Simulation summary

ZrP2Se6 in R3 was studied in r2SCAN+rVV10 and r2SCAN, where its dominant Raman mode frequency equals 223 cm^-1, its Raman peak area percent (strongest line) equals 26, its scattering efficiency of the strongest Raman-active phonon equals 3300 ×10⁻⁹ per cm per sr, its total Raman scattering efficiency S equals 13000 ×10⁻⁹ per cm per sr and its Tr(ε_∞)/3 equals 7.47. ordered Hf0.5Ti0.5O2 in I41/a, tetragonal was studied in r2SCAN meta-GGA, where its dominant Raman mode frequency equals 786 cm^-1, its Raman peak area percent (strongest line) equals 23, its scattering efficiency of the strongest Raman-active phonon equals 350 ×10⁻⁹ per cm per sr, its total Raman scattering efficiency S equals 1500 ×10⁻⁹ per cm per sr and its Tr(ε_∞)/3 equals 5.32. magnesium carbide (Mg2C3) in C2/m, monoclinic was studied in r2SCAN meta-GGA, where its dominant Raman mode frequency equals 1218 cm^-1, its Raman peak area percent (strongest line) equals 47, its scattering efficiency of the strongest Raman-active phonon equals 1300 ×10⁻⁹ per cm per sr, its total Raman scattering efficiency S equals 2800 ×10⁻⁹ per cm per sr and its Tr(ε_∞)/3 equals 6.48. LaInGeS4 in P21, monoclinic was studied in r2SCAN+rVV10 and r2SCAN, where its dominant Raman mode frequency equals 351 cm^-1, its Raman peak area percent (strongest line) equals 41, its scattering efficiency of the strongest Raman-active phonon equals 4700 ×10⁻⁹ per cm per sr, its total Raman scattering efficiency S equals 12000 ×10⁻⁹ per cm per sr and its Tr(ε_∞)/3 equals 6.47. Ge3(PO4)F3 in P1, triclinic was studied in r2SCAN meta-GGA, where its dominant Raman mode frequency equals 62 cm^-1, its Raman peak area percent (strongest line) equals 10, its scattering efficiency of the strongest Raman-active phonon equals 43 ×10⁻⁹ per cm per sr, its total Raman scattering efficiency S equals 450 ×10⁻⁹ per cm per sr and its Tr(ε_∞)/3 equals 2.92. Within r2SCAN+rVV10 and r2SCAN, Al4(P2S6)3 in C2, monoclinic is found to have a dominant Raman mode frequency of 390 cm^-1, a Raman peak area percent (strongest line) of 40, a scattering efficiency of the strongest Raman-active phonon of 2100 ×10⁻⁹ per cm per sr, a total Raman scattering efficiency S of 5200 ×10⁻⁹ per cm per sr and a Tr(ε_∞)/3 of 5.70. Within r2SCAN meta-GGA, ordered Hf0.75Zr0.25O2 in I-42m, tetragonal is found to have a dominant Raman mode frequency of 310 cm^-1, a Raman peak area percent (strongest line) of 54, a scattering efficiency of the strongest Raman-active phonon of 260 ×10⁻⁹ per cm per sr, a total Raman scattering efficiency S of 480 ×10⁻⁹ per cm per sr and a Tr(ε_∞)/3 of 4.81. Within r2SCAN+rVV10 and r2SCAN, BiTeI in P3m1, trigonal is found to have a dominant Raman mode frequency of 109 cm^-1, a Raman peak area percent (strongest line) of 46, a scattering efficiency of the strongest Raman-active phonon of 17000 ×10⁻⁹ per cm per sr, a total Raman scattering efficiency S of 36000 ×10⁻⁹ per cm per sr and a Tr(ε_∞)/3 of 10.47. Measurements on BiTeI (P3m1) find an electronic permittivity of 19 (in the basal plane). Within r2SCAN meta-GGA, CaZnO2 in P3121 is found to have a dominant Raman mode frequency of 139 cm^-1, a Raman peak area percent (strongest line) of 35, a scattering efficiency of the strongest Raman-active phonon of 39 ×10⁻⁹ per cm per sr, a total Raman scattering efficiency S of 110 ×10⁻⁹ per cm per sr and a Tr(ε_∞)/3 of 3.63. Within r2SCAN meta-GGA, Sr(ClO3)2 in Fdd2, orthorhombic is found to have a dominant Raman mode frequency of 958 cm^-1, a Raman peak area percent (strongest line) of 28, a scattering efficiency of the strongest Raman-active phonon of 110 ×10⁻⁹ per cm per sr, a total Raman scattering efficiency S of 400 ×10⁻⁹ per cm per sr and a Tr(ε_∞)/3 of 2.56. Within r2SCAN+rVV10 and r2SCAN, ordered MgTe0.75S0.25 in Pmn21, orthorhombic is found to have a dominant Raman mode frequency of 300 cm^-1, a Raman peak area percent (strongest line) of 56, a scattering efficiency of the strongest Raman-active phonon of 160 ×10⁻⁹ per cm per sr, a total Raman scattering efficiency S of 280 ×10⁻⁹ per cm per sr and a Tr(ε_∞)/3 of 4.77. Within r2SCAN+rVV10 and r2SCAN, hafnium selenide (HfSe3) in P21/m, monoclinic is found to have a dominant Raman mode frequency of 292 cm^-1, a Raman peak area percent (strongest line) of 65, a scattering efficiency of the strongest Raman-active phonon of 87000 ×10⁻⁹ per cm per sr, a total Raman scattering efficiency S of 130000 ×10⁻⁹ per cm per sr and a Tr(ε_∞)/3 of 9.27.